First-principles data

[r2SCAN+rVV10] Sr2GaSbTe5 [Cmc21]: average atomic basin volume of strontium from Bader analysis = 20.7 Å3, average atomic basin volume of gallium from Bader analysis = 17.7 Å3, average atomic basin volume of antimony from Bader analysis = 24.8 Å3, average atomic basin volume of tellurium from Bader analysis = 42.3 Å3
[DFT-r2SCAN] YCoNiSi2 [I-4m2]: average atomic basin volume of yttrium from Bader analysis = 14.3 Å3, average atomic basin volume of cobalt from Bader analysis = 13.9 Å3, average atomic basin volume of nickel from Bader analysis = 14.0 Å3, average atomic basin volume of silicon from Bader analysis = 15.8 Å3